First-principles data

orthorhombic SrSnO3 (Pnma), Sr vacancy defect (v_Sr) by r²SCAN with HSE06 band edges -> zero-phonon line (ZPL) for electron capture at q = -1 2.21 eV, relaxation energy for electron capture in charge state -1 1.00 eV, mean energy of the phonons coupled to electron capture by a center of charge -1 49 meV, HR factor S, lower limit (e⁻ capture, charge state -1) 20.3, classical energy barrier to non-radiative electron capture by the defect in charge state -1 0.36 eV, luminescence band maximum for radiative capture of an electron by the defect with charge -1 1.21 eV
CdI2-type NiO2, Cl replacing O (Cl_O) by r²SCAN+rVV10 with HSE06 band edges -> zero-phonon line energy E_ZPL for capture of a hole by the defect with charge 0 1.67 eV, relaxation energy for hole capture in charge state 0 0.23 eV, mean phonon energy of the q → q + 1 hole-capture transition with q = 0 53 meV, lower bound on the HR factor for hole capture at charge 0 4.2, classical barrier ΔE_b for non-radiative hole capture in the 0 charge state 2.31 eV, peak photon energy emitted if hole capture by the 0 charge state is radiative 1.45 eV
MgCdZn2Se4 (I-42m), Zn vacancy defect (v_Zn) by r²SCAN+rVV10 with HSE06 band edges (remark: further charges may be stable) -> zero-phonon line (ZPL) for electron capture at q = -1 1.20 eV, relaxation energy for electron capture in charge state -1 0.51 eV, mean energy of the phonons coupled to electron capture by a center of charge -1 20 meV, HR factor S, lower limit (e⁻ capture, charge state -1) 25.0, classical energy barrier to non-radiative electron capture by the defect in charge state -1 0.24 eV, luminescence band maximum for radiative capture of an electron by the defect with charge -1 0.69 eV
layered perovskite La2Ti2O7 (P21), Ti on the La site (Ti_La), site 2a at 0.35 0.54 0.89 by r²SCAN with HSE06 band edges (remark: further charges may be stable) -> zero-phonon line energy E_ZPL for capture of a hole by the defect with charge 0 3.49 eV, relaxation energy for hole capture in charge state 0 0.97 eV, mean phonon energy of the q → q + 1 hole-capture transition with q = 0 71 meV, lower bound on the HR factor for hole capture at charge 0 13.6, classical barrier ΔE_b for non-radiative hole capture in the 0 charge state 1.64 eV, peak photon energy emitted if hole capture by the 0 charge state is radiative 2.52 eV
kappa-Al2O3, Ti replacing Al (Ti_Al), site 4a at 0.17 0.03 0 by r²SCAN with HSE06 band edges -> zero-phonon line energy E_ZPL for capture of a hole by the defect with charge 0 4.30 eV, relaxation energy for hole capture in charge state 0 1.22 eV, mean phonon energy of the q → q + 1 hole-capture transition with q = 0 89 meV, lower bound on the HR factor for hole capture at charge 0 13.7, classical barrier ΔE_b for non-radiative hole capture in the 0 charge state 1.96 eV, peak photon energy emitted if hole capture by the 0 charge state is radiative 3.09 eV
Sr2Zr3O8 (C2/m), N replacing O (N_O), site 4i at 0.1 0 0.41 by r²SCAN with HSE06 band edges (remark: further charges may be stable) -> zero-phonon line (ZPL) for electron capture at q = 0 3.45 eV, relaxation energy for electron capture in charge state 0 1.28 eV, mean energy of the phonons coupled to electron capture by a center of charge 0 56 meV, HR factor S, lower limit (e⁻ capture, charge state 0) 23.1, luminescence band maximum for radiative capture of an electron by the defect with charge 0 2.17 eV
wollastonite-2M (CaSiO3), interstitial Si (Si_i) by r²SCAN with HSE06 band edges -> zero-phonon line (ZPL) for electron capture at q = +4 3.77 eV, relaxation energy for electron capture in charge state +4 1.94 eV, mean energy of the phonons coupled to electron capture by a center of charge +4 37 meV, HR factor S, lower limit (e⁻ capture, charge state +4) 53.2, classical energy barrier to non-radiative electron capture by the defect in charge state +4 0.43 eV, luminescence band maximum for radiative capture of an electron by the defect with charge +4 1.83 eV
RuSi4P4 (P1), Ru vacancy by r²SCAN with HSE06 band edges -> zero-phonon line energy E_ZPL for capture of a hole by the defect with charge -1 1.34 eV, relaxation energy for hole capture in charge state -1 0.15 eV, mean phonon energy of the q → q + 1 hole-capture transition with q = -1 33 meV, lower bound on the HR factor for hole capture at charge -1 4.6, classical barrier ΔE_b for non-radiative hole capture in the -1 charge state 2.35 eV, peak photon energy emitted if hole capture by the -1 charge state is radiative 1.19 eV